GGA-PBEsol gives LaYO3 (Imma) (+2% biaxial strain in the (100) plane, other dimensions held) an effective mass of electrons of 0.66 mₑ.
r²SCAN gives the Ni-Ir compound Ni2Ir (Cmcm) an average spin moment ms per Ir site including the moments it induces of 0.58 Bohr magnetons.
r²SCAN gives Ca3Si9B36C (R3m) (at 600 K) a grain-interior phonon thermal conductivity parallel to a at 100 nm grain size of 7.1 W m-1 K-1, an intragranular κ_lat along the b axis (grain size 100 nm) of 7.1 W m-1 K-1 and an intragranular κ_lat along the c axis (grain size 100 nm) of 6.6 W m-1 K-1.
r2SCAN+U gives NaAgFeCl4 (I212121) a hole effective mass along the c axis of 2.9 mₑ, a mh* (∥ b) of 5.5 mₑ and an effective hole mass parallel to a of 9.2 mₑ.
r2SCAN+rVV10 predicts that a (11-1)-oriented AsTeSe4 surface (C2/m) (outermost layer AsTe, subsurface Se) has an E_vac − EF of 4.94 eV.
HISS gives the Ba-Mg compound BaMg (P4/mmm) a density of states within about 0.2 eV of the Fermi energy of 0.767 states/eV per atom and a Fermi-surface average of vF of 5.316 10⁵ m/s.
r2SCAN+rVV10 gives a neutral Se vacancy in MgInAlSe4 (I-4) (Se-rich) an unrelaxed E_form of 3.83 eV and a change in net magnetic moment of 0.0 Bohr magnetons.
r²SCAN gives Y2RhGa3 (P63/mmc) a mean Bader basin volume V_Bader of Y of 16.1 Å³, a mean Bader basin volume V_Bader of Rh of 22.6 Å³ and a mean Bader basin volume V_Bader of Ga of 19.1 Å³.
r²SCAN predicts that the Zr-Ni-Zn compound ZrNi9Zn2 (P4/mmm) has a main component Vzz of the EFG tensor at Zr of 0.39 ×10²¹ V/m², an EFG asymmetry (Zr) of 0.00, an unsigned quadrupole coupling constant (QCC) of Zr of 1.67 MHz, a highest Zr NQR frequency of 0.502 MHz, a main component Vzz of the EFG tensor at Zn of 0.13 ×10²¹ V/m² and an EFG asymmetry (Zn) of 0.00.
r²SCAN predicts that WPt (Pmma) has an electron-phonon resistivity at 300 K of 16.0 micro-ohm cm.
LDA predicts that the francium gallium telluride FrGaTe2 (P63/mmc) (remark: without LO-TO splitting) has a maximum zone-center phonon frequency (no LO-TO splitting) of 179 1/cm.
GGA-PBEsol predicts that a neutral Zn-on-Cd antisite (site 3 of 3) in Cd3ZnSSe3 (Pm) (32-atom cell, from the pure elements) has an E_f of -0.09 eV.
r²SCAN gives Tb(SeO3)Cl (Pnma) (remark: 4f levels left out) an E_hull of 0.0 meV per atom and a D_calc of 4.74 g/cm³.
r2SCAN+rVV10 with HSE06 band edges predicts that Si_Se in Ba2SiSe4 (P21/m) (2e (0.59, 0.25, 0.36)) has a ZPL position for hole capture by a center of charge -1 of 1.85 eV, a reorganisation energy λ for hole capture by a centre of charge -1 of 0.45 eV, a ⟨ħω⟩ (h⁺ capture, initial q = -1) of 28 meV, a lower-bound estimate of the Huang–Rhys parameter S for hole trapping in charge state -1 of 16.0, a classical hole capture barrier from the configuration coordinate diagram (initial charge -1) of 1.11 eV and a free-to-bound emission peak (radiative hole capture, initial q = -1) of 1.40 eV.
r²SCAN predicts that Er(SO4)(OH) (P21/c) has a hole mass 7° off the a-axis of 5.8 mₑ, a mh* (∥ b) of 6.7 mₑ and a hole mass 7° off the ab-plane normal of 14 mₑ.
r²SCAN gives the yttrium rhodium phosphide Y2Rh6P (Fm-3m) a CIELAB lightness L* of 81, a CIELAB red-green coordinate a* of -3, a b* value of 10 and a chroma C* of 11.
r2SCAN+U predicts that CaFe8In4V2O24 (P-3m1) has a D_calc of 5.03 g/cm³ and a formation energy ΔEcp relative to the most competing phases of 40 meV per atom.
r2SCAN+U predicts that Na3Ba2UO6 (C2/m) has a U magnetic moment of 0.90 Bohr magnetons.
r2SCAN shifted to the HSE06 gap gives the calcium bismuth fluoride Ca2BiF (P4/nmm) a calculated blueshift of the absorption onset from the bandgap of 0.57 eV, a lowest photon energy with direct absorption coefficient α_dir ≥ 10 μm⁻¹ of 2.67 eV, a linear absorption coefficient (direct transitions, 589 nm) of 3.7 per μm and a limiting efficiency of a 0.5-micrometre-thick solar cell based on the direct absorption spectrum of 15.5 %.
r2SCAN+rVV10 gives rhenium trichloride (R-3m) an E_hull of 0.0 meV per atom, an atomization energy per atom of 3.90 eV/atom, a D_calc of 4.77 g/cm³ and a heat of formation with spin-orbit effects included of -0.900 eV/atom. In the lab, it shows a cohesive energy of 3.65 eV per atom (heats of formation), a density of 4.9 g/cm³ and a formation enthalpy of -264 kJ/mol, or -0.684 eV/atom (298 K).
r²SCAN predicts that a configurationally random alloy of BaxCa1−xF2 (x = 0.743) (Fm-3m) has a ⟨dNN(Ba–F)⟩ of 2.66 Å and a ⟨dNN(Ca–F)⟩ of 2.46 Å.
r2SCAN+rVV10 gives the (100) facet of cesium gallium antimonide Cs6GaSb3 (P21/m) (outermost layer Cs, subsurface Cs and Cs, from the bulk band edges) a surface electron affinity (EA) of 1.13 eV.
r2SCAN shifted to the HSE06 gap predicts that Na2USiO6 (P42/m) has a lowest photon energy with direct absorption coefficient α_dir ≥ 1 μm⁻¹ of 4.26 eV, a calculated blueshift of the absorption onset from the bandgap of 0.08 eV, a lowest photon energy with direct absorption coefficient α_dir ≥ 10 μm⁻¹ of 5.01 eV, a linear absorption coefficient (direct transitions, 589 nm) of 0.00 per μm and a limiting efficiency of a 0.5-micrometre-thick solar cell based on the direct absorption spectrum of 0.0 %.
r2SCAN+rVV10 gives the (01-18) surface of Po3Te2 (R-3m) a surface energy per unit area of 0.33 J/m2.
AMSET without the carriers' screening of phonons (r2SCAN's bands fitted to HSE06's, with spin-orbit coupling) gives Ca2ZnP2 (Cmc21) a POP share of the total electron scattering rate at 600 K (pure crystal) of 93 %, an n-type power factor anisotropy at 600 K (AMSET, best-axis peak over worst-axis value at the same doping) of 8.1, a peak n-type thermoelectric power factor S²σ at 600 K along the most favorable axis, from AMSET of 16.5 μW/(cm K²), an AMSET n-type conductivity at 600 K for n = 10¹⁹ cm⁻³ of 52 S/cm and an electron mobility at n = 10¹⁹ cm⁻³ and 600 K (AMSET) of 33 cm²/Vs.
r²SCAN predicts that Au_W in orthorhombic tungsten diphosphide (with 12.5% gold) (remark: doubtful: the average over energy may be far from the value at the Fermi level itself, and can even change the other way) has a density of states within about 0.4 eV of the Fermi energy of 0.248 states/eV per atom.
GGA-PBEsol gives Bi_Ba in barium lanthanum tantalum oxide Ba2LaTaO6 (R-3) (substituted fraction x = 1/6) a substitution energy of 5.69 eV.
HSE predicts that CdZnSeTe (R3m) (with the lattice vectors of HgZnSeTe) has a calculated band-gap energy of 0.85 eV.
PET-MAD-S 1.6 (machine-learned potential) gives the Ca-Mg-Zn compound Ca2MgZn3 (R-3m) a cell volume per atom of 21.5 Å^3/atom.
r²SCAN gives the La-Pt-Ga compound La3Pt2Ga9 (Immm) a density of states at the Fermi energy including spin-orbit interaction of 0.34 per eV per atom.
r²SCAN predicts that Na2Ga2GeS6 (Fdd2) has a D_calc of 2.86 g/cm³, a formation energy ΔEcp relative to the most competing phases of -28 meV per atom and an atomization energy per atom of 3.63 eV/atom. In the lab, it shows a density of 2.918 g/cm³ (orthorhombic, from X-ray cell).
r²SCAN gives the calcium palladium arsenide Ca2Pd6As3 (P-62m) a single-crystal elastic constant C11 of 156 GPa, a single-crystal elastic constant C12 of 90.9 GPa, a single-crystal elastic constant C13 of 76.5 GPa, a single-crystal elastic constant C33 of 164 GPa and a single-crystal elastic constant C44 of 33.1 GPa.